We ran PET-OMat-S (machine-learned potential) on Au2In3Sn (P-4m2, #115) and found that its unit cell volume (Z = 1) is 150.8 Å³.
When AgRhO2 (P63/mmc) is calculated with GGA-PBEsol, the unit cell volume (8 atoms) is 99.94 Å³ and the volume per atom is 12.49 Å³.
When Po2Bi2Se (C2/m, #12) is calculated with PET-MAD-S 1.6+D3(BJ) (machine-learned potential), the unit cell volume is 334.3 Å³ and the number of atoms in the cell is 10.
We ran LDA on Na2LiY3S6 (C2/m, #12) and found that its unit cell volume (Z = 2) is 492.3 Å³.